DFT-r2SCAN gives intermetallic Sc3ZrRu4 (R-3m) a R(450 nm) of 42 %, a R(550 nm) of 47 %, a R(633 nm) of 42 % and a R(650 nm) of 41 %.
DFT-r2SCAN predicts that YbHf2H7 (I4mm) has a R(450 nm) of 39 %, a R(550 nm) of 42 %, a R(633 nm) of 44 % and a R(650 nm) of 45 %.
DFT-r2SCAN predicts that Ti2AuAl3 (R-3m) has a R(450 nm) of 43 %, a R(550 nm) of 52 %, a R(633 nm) of 55 % and a R(650 nm) of 54 %.
r²SCAN+rVV10 predicts that Pt2TeS6 (P-31m) has a R(450 nm) of 48 %, a R(550 nm) of 45 %, a R(633 nm) of 44 % and a R(650 nm) of 43 %.
DFT-r2SCAN predicts that Ca2Cu4GeSi (P-3m1) has a R(450 nm) of 40 %, a R(550 nm) of 51 %, a R(633 nm) of 61 % and a R(650 nm) of 63 %.
DFT-r2SCAN predicts that intermetallic Ti2WAu (P4/mmm) has a R(450 nm) of 54 %, a R(550 nm) of 60 %, a R(633 nm) of 57 % and a R(650 nm) of 57 %.
DFT-r2SCAN predicts that intermetallic Ti8FeCu3 (P4/mmm) has a R(450 nm) of 55 %, a R(550 nm) of 62 %, a R(633 nm) of 61 % and a R(650 nm) of 61 %.
DFT-r2SCAN predicts that La5B2N6 (C2/m) has a R(450 nm) of 25 %, a R(550 nm) of 23 %, a R(633 nm) of 21 % and a R(650 nm) of 22 %.
DFT-r2SCAN predicts that intermetallic MgZnGa6 (P4/mmm) has a R(450 nm) of 78 %, a R(550 nm) of 78 %, a R(633 nm) of 74 % and a R(650 nm) of 74 %.
DFT-r2SCAN predicts that Ni6GaGe (Fm-3m) has a R(450 nm) of 61 %, a R(550 nm) of 70 %, a R(633 nm) of 69 % and a R(650 nm) of 69 %.
r²SCAN+rVV10 gives Sr4NTe2 (I4/mmm) a R(450 nm) of 18 %, a R(550 nm) of 13 %, a R(633 nm) of 8 % and a R(650 nm) of 7 %.
DFT-r2SCAN predicts that intermetallic Ag2Zn2Al3 (P2_1/c) has a R(450 nm) of 77 %, a R(550 nm) of 77 %, a R(633 nm) of 78 % and a R(650 nm) of 78 %.
DFT-r2SCAN predicts that Ba5PdAu4 (P4/mmm) has a R(450 nm) of 37 %, a R(550 nm) of 40 %, a R(633 nm) of 40 % and a R(650 nm) of 40 %.
DFT-r2SCAN predicts that the barium rhodium silicide BaRh2Si2 (Fddd) has a R(450 nm) of 35 %, a R(550 nm) of 37 %, a R(633 nm) of 43 % and a R(650 nm) of 45 %.
DFT-r2SCAN gives intermetallic Y12Cu6Sn (Im-3) a R(450 nm) of 50 %, a R(550 nm) of 55 %, a R(633 nm) of 50 % and a R(650 nm) of 50 %.
DFT-r2SCAN gives intermetallic V2Rh6Pt (C2/m) a R(450 nm) of 74 %, a R(550 nm) of 75 %, a R(633 nm) of 75 % and a R(650 nm) of 75 %.